formula & symmetry & functional & result \\
\hline
rhombohedral MgMnSc$_2$O$_6$ & R$\bar{3}$, no. 148 & r2SCAN+U & principal component of the electric field gradient at the magnesium site 0.68 ×10²¹ V/m²; electric field gradient asymmetry η at the magnesium nucleus 0.00; abs(C$_Q$) for Mg 3.25 MHz; highest Mg NQR frequency 0.976 MHz; principal component of the electric field gradient at the manganese site -1.06 ×10²¹ V/m²; electric field gradient asymmetry η at the manganese nucleus 0.00 \\
WOF4 & I4 & r2SCAN+rVV10 & principal component of the electric field gradient at the fluorine site 7.07 ×10²¹ V/m²; electric field gradient asymmetry η at the fluorine nucleus 0.23 \\
rhombohedral ZnGe(SO$_4$)$_3$ & R3c, no. 161 & r2SCAN & principal component of the electric field gradient at the zinc site -1.42 ×10²¹ V/m²; electric field gradient asymmetry η at the zinc nucleus 0.00; abs(C$_Q$) for Zn 4.18 MHz; highest Zn NQR frequency 1.25 MHz; principal component of the electric field gradient at the germanium site -0.94 ×10²¹ V/m²; electric field gradient asymmetry η at the germanium nucleus 0.00 \\
rhombohedral La$_4$Cd$_3$Tl & R$\bar{3}$m, no. 166 & r2SCAN & principal component of the electric field gradient at the thallium site -1.35 ×10²¹ V/m²; electric field gradient asymmetry η at the thallium nucleus 0.00 \\
monoclinic CoC$_2$O$_4$·2H$_2$O & C2/c, no. 15 & r2SCAN+U+rVV10 & principal component of the electric field gradient at the cobalt site 10.8 ×10²¹ V/m²; electric field gradient asymmetry η at the cobalt nucleus 0.08; abs(C$_Q$) for Co 110 MHz; highest Co NQR frequency 23.6 MHz; principal component of the electric field gradient at the carbon site 3.55 ×10²¹ V/m²; electric field gradient asymmetry η at the carbon nucleus 0.28 \\
rhombohedral La$_2$Au$_{15}$Sn$_2$ & R$\bar{3}$m, no. 166 & r2SCAN & principal component of the electric field gradient at the lanthanum site 4.55 ×10²¹ V/m²; electric field gradient asymmetry η at the lanthanum nucleus 0.00; abs(C$_Q$) for La 22.6 MHz; highest La NQR frequency 4.85 MHz; principal component of the electric field gradient at the tin site -19.2 ×10²¹ V/m²; electric field gradient asymmetry η at the tin nucleus 0.00 \\
tetragonal ZrNi$_{12}$In$_3$ & P4/mmm, no. 123 & r2SCAN & principal component of the electric field gradient at the zirconium site 1.38 ×10²¹ V/m²; electric field gradient asymmetry η at the zirconium nucleus 0.00; abs(C$_Q$) for Zr 5.88 MHz; highest Zr NQR frequency 1.76 MHz \\
cubic Y$_3$Sb$_5$O$_{12}$ & I$\bar{4}$3m, no. 217 & r2SCAN & principal component of the electric field gradient at the yttrium site -12.1 ×10²¹ V/m²; electric field gradient asymmetry η at the yttrium nucleus 0.00 \\